* Cd$_{2}$SbCl (R3m, rhombohedral): PET-OMat-S (machine-learned potential) volume of the unit cell (hexagonal axes, Z = 3) 421.8 Å³
* GaAuS$_{2}$ (R-3m, rhombohedral): DFT (r2SCAN) volume of the unit cell (hexagonal axes, 12 atoms) 241.9 Å³